Computed values

Compound & Space group & Functional & DOS(E_F) (with SOC) [per eV per atom] \\
\hline
tetragonal Ta2MoCr intermetallic & P4/mmm & r²SCAN & 0.82 \\